First-principles data

Within r²SCAN, c-BN(110) contacted by Zr2Cu is found to have an interfacial energy per unit area (γ_int) of 1.91 J/m². Within r²SCAN, BAs(001) contacted by La5Si3 is found to have an interfacial energy per unit area (γ_int) of -0.91 J/m². Within r²SCAN, GaSb(001) contacted by Ti is found to have an interfacial energy per unit area (γ_int) of -0.10 J/m². Ge(001) contacted by PtGe was studied in r²SCAN, where its interfacial energy per unit area (γ_int) equals 0.80 J/m².